Calculated properties

When interstitial Ti in zinc-blende GaAs in F-43m is calculated with r²SCAN with HSE06 band edges (remark: further charges may be stable), the photoluminescence linewidth at 300 K for recombination of a conduction-band electron with the defect in charge state +2 is 0.18 eV. When a Zn_Sc center in cubic scandium fluoride is calculated with r²SCAN with HSE06 band edges, the photoluminescence linewidth at 300 K for recombination of a conduction-band electron with the defect in charge state 0 is 0.88 eV.